Calculations on Ho2Ni12P7 (space group P-6) with r2SCAN yield an average QTAIM charge of Ho of 1.63 e, an average QTAIM charge of Ni of 0.10 e and an average QTAIM charge of P of -0.64 e. Calculations on ReCl5 (space group P2_1/c) with r2SCAN+rVV10 yield an average QTAIM charge of Re of 1.95 e and an average QTAIM charge of Cl of -0.39 e. With r2SCAN, we obtain for PrCoSb2 (space group P4/nmm) an average QTAIM charge of Pr of 1.52 e, an average QTAIM charge of Co of -0.21 e and an average QTAIM charge of Sb of -0.65 e. Calculations on Ti11Ir4Zn9 (space group Cmmm) with r2SCAN yield an average QTAIM charge of Ti of 1.25 e, an average QTAIM charge of Ir of -1.86 e and an average QTAIM charge of Zn of -0.70 e. Calculations on Ti2FeRhSb2 (space group R3m) with r2SCAN yield an average QTAIM charge of Ti of 1.37 e, an average QTAIM charge of Fe of -0.61 e, an average QTAIM charge of Rh of -1.29 e and an average QTAIM charge of Sb of -0.42 e. Calculations on PtAg5 (space group Cm) with r2SCAN yield an average QTAIM charge of Pt of -0.43 e and an average QTAIM charge of Ag of 0.09 e. Calculations on Ag5Au4Ga (space group P-1) with r2SCAN yield an average QTAIM charge of Ag of 0.15 e, an average QTAIM charge of Au of -0.32 e and an average QTAIM charge of Ga of 0.55 e. With r2SCAN, we obtain for Mn2RhZn (space group F-43m) an average QTAIM charge of Mn of 0.51 e, an average QTAIM charge of Rh of -1.08 e and an average QTAIM charge of Zn of 0.05 e. Calculations on Ti2PdAl3 (space group P6_3/mmc) with r2SCAN yield an average QTAIM charge of Ti of 1.10 e, an average QTAIM charge of Pd of -3.33 e and an average QTAIM charge of Al of 0.38 e. With r2SCAN, we obtain for BaFe2P4 (space group I4/mmm) an average QTAIM charge of Ba of 1.37 e, an average QTAIM charge of Fe of 0.32 e and an average QTAIM charge of P of -0.50 e. Calculations on Ba4Nb2WO12 (space group R3m) with r2SCAN yield an average QTAIM charge of Ba of 1.62 e, an average QTAIM charge of Nb of 2.79 e, an average QTAIM charge of W of 3.06 e and an average QTAIM charge of O of -1.26 e. Calculations on Y4Ru3Pd (space group P4/mmm) with r2SCAN yield an average QTAIM charge of Y of 1.54 e, an average QTAIM charge of Ru of -1.58 e and an average QTAIM charge of Pd of -1.39 e. Calculations on FrRb2At3 (space group P-3m1) with r2SCAN+rVV10 yield an average QTAIM charge of Fr of 0.79 e, an average QTAIM charge of Rb of 0.81 e and an average QTAIM charge of At of -0.80 e. With r2SCAN, we obtain for Cu4TiS4 (space group I-42m) an average QTAIM charge of Cu of 0.51 e, an average QTAIM charge of Ti of 1.63 e and an average QTAIM charge of S of -0.92 e. Calculations on Ta3C2 (space group R-3m) with r2SCAN yield an average QTAIM charge of Ta of 1.33 e and an average QTAIM charge of C of -1.99 e. Calculations on Hf5Co2In4 (space group Pbam) with r2SCAN yield an average QTAIM charge of Hf of 1.16 e, an average QTAIM charge of Co of -1.44 e and an average QTAIM charge of In of -0.73 e. Calculations on La3Pd2Ag3 (space group Cmcm) with r2SCAN yield an average QTAIM charge of La of 1.44 e, an average QTAIM charge of Pd of -1.02 e and an average QTAIM charge of Ag of -0.76 e. Calculations on Sr2LaAg3 (space group Cmmm) with r2SCAN yield an average QTAIM charge of Sr of 1.29 e, an average QTAIM charge of La of 1.32 e and an average QTAIM charge of Ag of -1.30 e. With r2SCAN, we obtain for VFeNiRu (space group Pmmm) an average QTAIM charge of V of 1.08 e, an average QTAIM charge of Fe of 0.18 e, an average QTAIM charge of Ni of -0.48 e and an average QTAIM charge of Ru of -0.78 e. Calculations on La2CuSbS5 (space group Ima2) with r2SCAN yield an average QTAIM charge of La of 1.93 e, an average QTAIM charge of Cu of 0.53 e, an average QTAIM charge of Sb of 1.21 e and an average QTAIM charge of S of -1.12 e. With r2SCAN, we obtain for Ca5In4Ge (space group P4/mmm) an average QTAIM charge of Ca of 1.31 e, an average QTAIM charge of In of -1.25 e and an average QTAIM charge of Ge of -1.55 e. With r2SCAN, we obtain for YPtCuSn2 (space group I-4m2) an average QTAIM charge of Y of 1.72 e, an average QTAIM charge of Pt of -1.27 e, an average QTAIM charge of Cu of -0.14 e and an average QTAIM charge of Sn of -0.15 e. With r2SCAN+rVV10, we obtain for FeCrTe4 (space group P2/m) an average QTAIM charge of Fe of 0.53 e, an average QTAIM charge of Cr of 0.94 e and an average QTAIM charge of Te of -0.37 e. With r2SCAN, we obtain for AuInZrS3 (space group Cmcm) an average QTAIM charge of Au of -0.06 e, an average QTAIM charge of In of 1.01 e, an average QTAIM charge of Zr of 2.17 e and an average QTAIM charge of S of -1.04 e. Calculations on K4V2O7 (space group C2/m) with r2SCAN yield an average QTAIM charge of K of 0.87 e, an average QTAIM charge of V of 2.22 e and an average QTAIM charge of O of -1.13 e. Calculations on CsGaMo2O8 (space group P-3m1) with r2SCAN yield an average QTAIM charge of Cs of 0.91 e, an average QTAIM charge of Ga of 2.13 e, an average QTAIM charge of Mo of 2.74 e and an average QTAIM charge of O of -1.07 e. Calculations on Ba2YGaTe5 (space group Cmc2_1) with r2SCAN+rVV10 yield an average QTAIM charge of Ba of 1.41 e, an average QTAIM charge of Y of 1.86 e, an average QTAIM charge of Ga of 0.67 e and an average QTAIM charge of Te of -1.07 e. With r2SCAN+rVV10, we obtain for Pb4Te3I2 (space group C2/m) an average QTAIM charge of Pb of 0.82 e, an average QTAIM charge of Te of -0.74 e and an average QTAIM charge of I of -0.53 e. With r2SCAN, we obtain for Ca4Cu3Al (space group Pmm2) an average QTAIM charge of Ca of 1.30 e, an average QTAIM charge of Cu of -1.51 e and an average QTAIM charge of Al of -0.67 e. Calculations on RuCuZn4 (space group Cmmm) with r2SCAN yield an average QTAIM charge of Ru of -0.71 e, an average QTAIM charge of Cu of -0.21 e and an average QTAIM charge of Zn of 0.23 e. Calculations on Ba4Pt3O9 (space group P1) with r2SCAN yield an average QTAIM charge of Ba of 1.58 e, an average QTAIM charge of Pt of 1.21 e and an average QTAIM charge of O of -1.11 e. Calculations on TiNb4Sn (space group Cmmm) with r2SCAN yield an average QTAIM charge of Ti of 0.94 e, an average QTAIM charge of Nb of 0.05 e and an average QTAIM charge of Sn of -1.13 e.